r2SCAN+rVV10 with HSE06 band edges gives a N-site vacancy in monoclinic C2H9BKN (P2_1/c) a transition level above valence band (+1/0) of 1.43 eV, a transition level below conduction band (+1/0) of 3.59 eV, a transition level above valence band (0/-1) of 3.29 eV and a transition level below conduction band (0/-1) of 1.73 eV.